First-principles data

According to DFT (r2SCAN), orthorhombic tin selenide (No. 31) has a magnetic moment of 0.0 μB/atom.

At the r2SCAN+U level, rhombohedral Cs$_{2}$Cu$_{3}$ZrF$_{12}$ (No. 166) shows a magnetic moment of 0.1 μB/atom.

At the DFT (r2SCAN) level, rhombohedral MgSc$_{2}$MnO$_{6}$ (No. 148) shows a magnetic moment of 0.3 μB/atom.

According to DFT (r2SCAN), U2ScB6C3 (P6/mmm) has a magnetic moment of 0.0 μB/atom.

According to DFT (r2SCAN), Na3V5Se10 (P1) has a magnetic moment of 0.4 μB/atom.

At the DFT (r2SCAN) level, orthorhombic NaYb$_{2}$TaO$_{6}$ (No. 31) shows a magnetic moment of 0.2 μB/atom.

According to DFT (r2SCAN), orthorhombic ZrReB$_{4}$ (No. 65) has a magnetic moment of 0.0 μB/atom.

According to DFT (r2SCAN), hexagonal MnFeGe (No. 189) has a magnetic moment of 1.7 μB/atom.

At the DFT (r2SCAN) level, Ti₂Fe₂RuIrAl₂ (P4̄m2) shows a magnetic moment of 0.1 μB/atom.

At the PBE0 level, Sr24Ca7PtO32 (Amm2) shows a magnetic moment of 0.0 μB/atom.

At the DFT (r2SCAN) level, Si3B4 (Pm) shows a magnetic moment of 0.0 μB/atom.

At the DFT (r2SCAN) level, monoclinic BaCuPuO$_{5}$ (No. 15) shows a magnetic moment of 0.1 μB/atom.

According to hybrid DFT (HSE06), cubic Cd$_{3}$Nd (No. 225) (remark: not the ground state; doubtful: the run may have ended in a false, metastable or unconverged electronic or spin state) has a magnetic moment of 1.0 μB/atom.

At the DFT (r2SCAN) level, Zn3Be4O7 (P21) shows a magnetic moment of 0.0 μB/atom.

According to r2SCAN+rVV10, monoclinic Sc$_{2}$HCl$_{3}$ (No. 12) has a magnetic moment of 0.2 μB/atom.

According to hybrid DFT (HSE06), triclinic OsNb$_{8}$Mo$_{3}$O$_{32}$ (No. 1) (remark: the magnetic order is undecided) has a magnetic moment of 0.0 μB/atom.

According to r2SCAN+rVV10, TcGa₃₁Sb₈As₂₄ (R3m) has a magnetic moment of 0.0 μB/atom.

At the DFT (r2SCAN) level, tetragonal UNF (No. 129) shows a magnetic moment of 0.0 μB/atom.

According to DFT (r2SCAN), triclinic Ni$_{2}$CoSe$_{4}$ (No. 2) has a magnetic moment of 0.0 μB/atom.

According to DFT (r2SCAN), Ce2ThN3 (P-3m1) has a magnetic moment of 0.3 μB/atom.

According to DFT (r2SCAN), orthorhombic ZrTi$_{2}$O$_{2}$ (No. 65) has a magnetic moment of 0.0 μB/atom.

At the r2SCAN+U+rVV10 level, monoclinic Tl$_{2}$Mn$_{3}$Br$_{8}$ (No. 12) shows a magnetic moment of 0.0 μB/atom.

At the hybrid DFT (HSE06) level, tetragonal ScVNO (No. 123) (at the lattice parameters of LuVNO) shows a magnetic moment of 0.0 μB/atom.

At the DFT (r2SCAN) level, tetragonal Pt$_{15}$RuS$_{16}$ (No. 82) shows a magnetic moment of 0.0 μB/atom.